First-principles data

## PbSc₂Sb (space group Cmcm, no. 63)
DFT-LDA results
unit cell volume (Z = 4): 376.6 Å³

## potassium hexachloromolybdate(IV) (space group C2/m, no. 12)
r²SCAN+U+rVV10 results
volume of the conventional unit cell (Z = 2): 468.0 Å³

## InAlB2N4 (space group Pm)
r²SCAN results
unit cell volume: 72.44 Å³
number of formula units Z: 1

## Al₃GaAs₂P₂ (space group Pm, no. 6)
r²SCAN results
volume of the unit cell (8 atoms): 172.7 Å³

## palmierite-type Nb₂Ba₃O₈
SevenNet-l3i5+D3(BJ) (machine-learned potential) results
unit cell volume (hexagonal axes): 690.3 Å³
number of atoms in the cell: 39

## AgNaS (space group Cmcm)
GGA-PBEsol results
volume of the conventional unit cell (Z = 4): 247.7 Å³

## Zr2WNi (space group P4/mmm)
r²SCAN results
unit cell volume (Z = 1): 70.36 Å³

## FeKN (space group P4/nmm, no. 129)
r²SCAN+rVV10 results
unit cell volume: 118.1 Å³
number of atoms in the cell: 6

## PdV₄ (space group Fmmm, no. 69)
PET-OMat-S (machine-learned potential) results
unit cell volume (20 atoms): 277.6 Å³

## BiInAgCo (space group Pmn2₁, no. 31)
GGA-PBEsol results
volume of the unit cell: 158.6 Å³
number of atoms in the cell: 8

## rock-salt potassium bromide (space group Fm3̄m, no. 225)
DFT-LDA results
unit cell volume (8 atoms): 256.8 Å³

## SP₂O₆F₂ (space group P3̄, no. 147)
SevenNet-l3i5+D3(BJ) (machine-learned potential) results
conventional cell volume (11 atoms): 140.2 Å³
volume per atom: 12.75 Å³

## YCa₂SbO₆ (space group R3̄, no. 148)
r²SCAN results
cell volume (hexagonal axes): 401.7 Å³
number of atoms in the cell: 30

## NiAs-type PbPt
AM05 results
volume of the conventional unit cell (Z = 2): 87.56 Å³

## SnCr₂Ag₂S₆ (space group C2/c, no. 15)
r²SCAN results
unit cell volume: 977.3 Å³
number of formula units Z: 4
volume per atom: 22.21 Å³

## Ta2NbGe6 (space group C222)
GGA-PBE results
cell volume V: 295.5 Å³
number of atoms in the cell: 18
volume per atom: 16.41 Å³

## ZnBa₂F₆ (space group Cmce, no. 64)
r²SCAN results
conventional cell volume (36 atoms): 542.9 Å³

## In₇NAs₆ (space group R3m, no. 160)
GGA-PBEsol results
unit cell volume (hexagonal axes, Z = 3): 1105 Å³

## Cr₃Nb₃N (space group Fd3̄m, no. 227)
r²SCAN results
unit cell volume (Z = 16): 1505 Å³

## Na4CaTe2Cl2 (space group I4/mmm)
SevenNet-l3i5 (machine-learned potential) results
unit-cell volume: 512.1 Å³
number of formula units Z: 2
volume per atom: 28.45 Å³

## Al₂PAs (space group P4̄m2, no. 115)
DFT-LDA results
conventional cell volume: 169.0 Å³
number of atoms in the cell: 8
volume per atom: 21.13 Å³

## SnV₂CdO₆ (space group R3, no. 146)
GGA-PBEsol results
unit-cell volume (hexagonal axes, 30 atoms): 363.0 Å³

## mercuric hexafluorosilicate (space group R3̄, no. 148)
HSE results
unit cell volume (hexagonal axes): 324.1 Å³
number of atoms in the cell: 24

## La3Ag2NiGa2Sn (space group Amm2)
GGA-PBEsol results
unit-cell volume: 401.2 Å³
number of formula units Z: 2
volume per atom: 22.29 Å³